{"formula": "Cd₂OTe", "sg": "I4̄2d", "xc": "SevenNet-l3i5 (machine-learned potential)", "cell volume V (Z = 4) [Å³]": 395.5, "volume per atom [Å³]": 24.72}